Computed values

r2SCAN run on HfWV2Si4 (Pmm2) finished: unit cell volume = 116.9 Å³, number of atoms in the cell = 8, volume per atom = 14.61 Å³
r2SCAN+U run on NiMnCr2O6 (R3) finished: unit cell volume (hexagonal axes) = 288.0 Å³, number of formula units Z = 3
r2SCAN+U run on MgScGaO4 (P4122) finished: unit cell volume (Z = 4) = 311.6 Å³
r2SCAN run on LaHfPd2 (P4/mmm) (remark: doubtful) finished: unit cell volume (Z = 1) = 84.75 Å³
PBEsol run on MgTiCl6 (P-3) finished: unit cell volume = 573.9 Å³, number of atoms in the cell = 24
WC run on PbZnSSe (P3m1) finished: unit cell volume (Z = 1) = 101.8 Å³
PBEsol run on cubic ScLaO3 finished: unit cell volume (Z = 1) = 65.39 Å³
r2SCAN+rVV10 run on Ba2Sr(O2)3 (I4/mmm) finished: unit cell volume (18 atoms) = 279.7 Å³
PET-OMat-S (machine-learned potential) run on Lu2Cu2In (P4/mbm) finished: unit cell volume = 199.6 Å³, number of atoms in the cell = 10
rev-vdW-DF2 run on B2Br3I3 (Pm) finished: unit cell volume (8 atoms) = 276.2 Å³, volume per atom = 34.52 Å³
rMS-RPBEl run on Sc2PdCu (P4/mmm) finished: unit cell volume (Z = 1) = 71.14 Å³
PBEsol run on In2Ga2AlAs2P3 (Cm) finished: unit cell volume = 462.6 Å³, number of formula units Z = 2, volume per atom = 23.13 Å³
PBE run on CaCu2 (I4/mmm) finished: unit cell volume (Z = 2) = 111.5 Å³
r2SCAN run on Pb4SnS4Te (I4mm) finished: unit cell volume (Z = 2) = 574.2 Å³
PBEsol run on Ta6WMo (Cmmm) finished: unit cell volume = 272.2 Å³, number of formula units Z = 2
PET-OMat-S (machine-learned potential) run on GaB2As3 (P63mc) finished: unit cell volume = 202.4 Å³, number of formula units Z = 2
MACE-MPA-0 (machine-learned potential) run on TiWP (Pmmn) finished: unit cell volume = 90.12 Å³, number of atoms in the cell = 6, volume per atom = 15.02 Å³
PBEsol run on Pb2CoCdO4 (P4/mmm) (remark: doubtful) finished: unit cell volume (8 atoms) = 121.1 Å³, volume per atom = 15.14 Å³
PBE run on Ta3NbGe4 (Pmmm) finished: unit cell volume = 145.5 Å³, number of formula units Z = 1
r2SCAN+rVV10 run on BaPb3S4 (Cmmm) finished: unit cell volume = 444.6 Å³, number of atoms in the cell = 16
MACE-MPA-0 (machine-learned potential) run on Co3NiSi4 (R3) finished: unit cell volume (hexagonal axes, 24 atoms) = 259.5 Å³, volume per atom = 10.81 Å³
r2SCAN+U run on NaSr5Ni5O15 (C2) finished: unit cell volume = 634.4 Å³, number of formula units Z = 2
r2SCAN+D4 run on niobium tetrabromide (C2/m) finished: unit cell volume = 591.6 Å³, number of atoms in the cell = 20, volume per atom = 29.58 Å³
r2SCAN run on SnGe2Se2Te (Cmc21) finished: unit cell volume = 684.6 Å³, number of formula units Z = 4, volume per atom = 28.52 Å³
r2SCAN run on ZrIr5Al2 (P4/mmm) finished: unit cell volume (8 atoms) = 116.0 Å³
PBEsol run on WMoN (R3m) finished: unit cell volume (hexagonal axes, Z = 3) = 106.5 Å³
optB86b-vdW run on In3Se4 (R-3m) finished: unit cell volume (hexagonal axes) = 533.8 Å³, number of atoms in the cell = 21
PBEsol run on LaIrAg (Imma) finished: unit cell volume (Z = 4) = 237.0 Å³
HSE06 run on CaPt2SiGe (I4mm) finished: unit cell volume (10 atoms) = 180.7 Å³
PBE run on Ag2CuMnO4 (P2/m) finished: unit cell volume = 98.96 Å³, number of formula units Z = 1, volume per atom = 12.37 Å³
r2SCAN run on La6CoPtAu2 (P21/c) finished: unit cell volume (Z = 2) = 607.0 Å³
r2SCAN+rVV10 run on BaCdS2 (Pnma) finished: unit cell volume (16 atoms) = 421.0 Å³